Computed values

Compound & Space group & Functional & Result \\
\hline
3R-CuLaO$_2$ & - & DFT-PBEsol & conventional cell volume (hexagonal axes) 212.3 Å³; number of formula units Z 3 \\
LaRhGe3 & I4mm & DFT-r2SCAN & unit-cell volume 198.4 Å³; number of formula units Z 2 \\
CuAu-ordered copper indium disulfide & No. 115 & PET-OMat-S (machine-learned potential) & cell volume (Z = 1) 86.92 Å³ \\
FeMnLaGe$_2$ & No. 119 & DFT-r2SCAN & cell volume V (Z = 2) 189.2 Å³ \\
zinc blende magnesium selenide & - & DFT-r2SCAN & cell volume 209.4 Å³; number of atoms in the cell 8 \\
RhZrAs & No. 216 & MS2 & volume of the conventional unit cell (Z = 4) 221.7 Å³ \\
ZrVCN & No. 166 & SevenNet-l3i5 (machine-learned potential) & unit cell volume (hexagonal axes) 257.3 Å³; number of formula units Z 6 \\
IrPb$_2$O$_4$ & No. 123 & DFT-PBEsol & unit cell volume 111.3 Å³; number of formula units Z 1 \\